{"formula": "film of PrMg(100) (Pm-3m) on BaO(100) (Fm-3m)", "xc": "r2SCAN+rVV10", "remark": "this method failed a lab check: work of separation", "W_sep [J/m2]": 1.37}